- TiMoAg3Al3 (Pmmm): PBEsol+DMFT γ$_{el}$ 17.728 mJ/(mol K²)
- In3 Rh2 Zr3 (P$\bar{6}$2m): PBEsol+DMFT γ$_{el}$ 7.984 mJ/(mol K²)
- Hf1 N3 Ti1 V1 (P3m1), -0.8% (0001) biaxial strain: PBEsol+DMFT γ$_{el}$ 19.794 mJ/(mol K²)
- As1 Fe2 La1 N1 (Cmcm): PBEsol+DMFT γ$_{el}$ 12.690 mJ/(mol K²)
- SrNbIr (P4/nmm), (100) surface, 6.8 Å film: PBEsol+DMFT γ$_{el}$ 16.065 mJ/(mol K²)
- Mn1 Ti2 V2 (I4/mmm), (110) slab, film thickness 6.4 Å: PBEsol+DMFT γ$_{el}$ 50.35 mJ/(mol K²)
- Ba1 La1 O6 Ru2 (P4/mmm), using the BaLaFe$_{2}$O$_{6}$ cell parameters: PBEsol+DMFT γ$_{el}$ 37.83 mJ/(mol K²)
- Mg1 Ni1 P1 (P4/nmm), (100) slab, film thickness 5.6 Å: PBEsol+DMFT γ$_{el}$ 6.702 mJ/(mol K²)
- O5 V1 W1 (Amm2): PBEsol+DMFT γ$_{el}$ 48.433 mJ/(mol K²)
- Ga1 Mn2 W1 (P4/mmm), (110) slab, film thickness 4.2 Å: PBEsol+DMFT γ$_{el}$ 60.80 mJ/(mol K²)
- Mn2 N1 (P6$_{3}$/mmc), P = 6 GPa: PBEsol+DMFT γ$_{el}$ 9.012 mJ/(mol K²)
- Co4 Ir1 Pt1 (C2): PBEsol+DMFT γ$_{el}$ 65.40 mJ/(mol K²)
- Al2 Co3 Si1 (P4/mmm), (110) slab, film thickness 5.9 Å: PBEsol+DMFT γ$_{el}$ 12.216 mJ/(mol K²)
- Nb1 Se2 (P6$_{3}$mc): PBEsol+DMFT γ$_{el}$ 5.097 mJ/(mol K²); vs observed: Nb1 Se2 (P63/mmc): Sommerfeld coefficient 20.49 mJ/(mol K²)
- Co1 Pt1 Y2 (P4/mmm), using the Y$_{2}$CoNi cell parameters: PBEsol+DMFT γ$_{el}$ 17.076 mJ/(mol K²)
- Co1 Ta1 (Pm$\bar{3}$m), -1% (001) biaxial strain: PBEsol+DMFT (remark: not the ground state) γ$_{el}$ 12.916 mJ/(mol K²)
- Ag2 Bi1 Pd5 (I4/mmm): PBEsol+DMFT γ$_{el}$ 7.880 mJ/(mol K²)
- Mg4 Ni1 Pt1 S8 (C2/m): PBEsol+DMFT γ$_{el}$ 9.44 mJ/(mol K²)
- B6 Cr1 Nb2 (P6/mmm): PBEsol+DMFT γ$_{el}$ 24.552 mJ/(mol K²)
- Ba1 Ge2 Ni2 (Fmmm): PBEsol+DMFT γ$_{el}$ 7.810 mJ/(mol K²)
- Mg2Sc2Co (I4/mmm), at 8 GPa: PBEsol+DMFT γ$_{el}$ 11.600 mJ/(mol K²)
- Mo1 Si1 Ta1 (Pnma): PBEsol+DMFT γ$_{el}$ 5.871 mJ/(mol K²)
- Rh1 W1 (P4/mmm), (110) slab, film thickness 9.7 Å: PBEsol+DMFT γ$_{el}$ 4.842 mJ/(mol K²)
- Ti2CoPd2Si4 (P-3m1), -0.8% uniaxial strain along [11-20]: PBEsol+DMFT γ$_{el}$ 18.657 mJ/(mol K²)
- C1 La1 Rh2 Si2 (I4/mmm): PBEsol+DMFT γ$_{el}$ 6.888 mJ/(mol K²)
- VIrGa, (10-10) film, about 12 Å thick (on the ordered crystal's own axes): PBEsol+DMFT γ$_{el}$ 8.646 mJ/(mol K²)
- Co1 Mg2 Pt1 Sb2 (P$\bar{4}$m2): PBEsol+DMFT γ$_{el}$ 13.440 mJ/(mol K²)
- Al1 Co1 Rh1 (Fmmm): PBEsol+DMFT γ$_{el}$ 41.55 mJ/(mol K²)
- Nb1 S4 W1 (P2/m): PBEsol+DMFT γ$_{el}$ 10.242 mJ/(mol K²)
- Fe2 Mn3 Ni1 (C2/m): PBEsol+DMFT (remark: not the ground state) γ$_{el}$ 48.540 mJ/(mol K²)
- Co2 Ni1 Pt4 Ru1 (P2/m): PBEsol+DMFT γ$_{el}$ 76.656 mJ/(mol K²)
- B1 C2 Mo2 (Imm2): PBEsol+DMFT γ$_{el}$ 6.410 mJ/(mol K²)